Simulation summary

r²SCAN+rVV10 run on C₄H₇GaO₈ (space group Ibam) finished: electron occupation of the 2p subshell per carbon atom = 2.2, DOS-weighted average of E − E_VBM over occupied C 2p states = -5.64 eV, electron occupation of the 2p subshell per oxygen atom = 4.8, DOS-weighted average of E − E_VBM over occupied O 2p states = -3.21 eV
r²SCAN+rVV10 run on C₁₁H₁₆ClN₃O₆S₂ (space group P1̄) finished: convex hull distance ΔE_hull = 289 meV per atom, cohesion energy = 4.47 eV atom⁻¹, ρ = 1.70 g cm⁻³
r²SCAN run on GaCo₄Ti₂Ge (space group R3̄m) finished: shear modulus G = 99.0 GPa, Young's modulus of elasticity = 254 GPa, negative ratio of transverse to axial strain = 0.28, ρ = 8.07 g cm⁻³, bulk modulus (K) = 195 GPa, universal anisotropic index = 0.48
PBEsol+D3 run on ZnHgMg₄Te₆ (space group P3m1) finished: hole effective mass mh* harmonically averaged over directions = 0.230 m_0
r²SCAN run on NiPdGe (space group P-62m) finished: computed electronic band gap = 0.00 eV
r²SCAN run on Hf4CN3 (space group C2/c), +1.5% shear strain between [010] and [100] finished: avg. NN distance rNN = 2.251 Å, minimum first-shell distance around N = 2.253 Å, maximum distance from N to its first-shell neighbors = 2.310 Å
r²SCAN run on SnGa₂Rh₅Ca₂ (space group P4/mbm) finished: mean Ca Bader volume = 12.6 Å³, mean Rh Bader volume = 20.6 Å³, mean Ga Bader volume = 12.5 Å³, mean Sn Bader volume = 17.2 Å³
r²SCAN run on V5Ge3 (space group P63/mcm) finished: bulk modulus B0 = 124 GPa
SOGGA run on VSr₃PO₈ (space group R3m) finished: lowest optical-branch frequency at the BZ center (negative for an imaginary mode) = -62.87 cm^-1
rVV10 run on Bi₂OS₂ (space group P4/nmm), +2% biaxial strain in the (001) plane finished: lowest optical-branch frequency at the BZ center (negative for an imaginary mode) = -50.23 cm^-1
r²SCAN with HSE06 band edges run on Bi6MgO8(SO4)2 (space group C2), interstitial O (remark: further charges may be stable) finished: (2+/1+) defect level above the top of the valence band = 0.56 eV, (2+/1+) defect level below the bottom of the conduction band = 3.74 eV, (1+/0) defect level above the top of the valence band = 0.90 eV, (1+/0) defect level below the bottom of the conduction band = 3.40 eV, (0/2−) defect level above the top of the valence band = 1.91 eV, (0/2−) defect level below the bottom of the conduction band = 2.39 eV
PET-MAD-S 1.6 (machine-learned potential) run on Ca4AuCu (space group I422) finished: elastic stiffness constant C44 = 12.65 GPa, ν (Hill average) = 0.297, isotropic aggregate VP = 3.691 km s⁻¹, shear sound speed (polycrystalline) = 1.983 km s⁻¹, Debye temperature from elastic constants = 214.9 K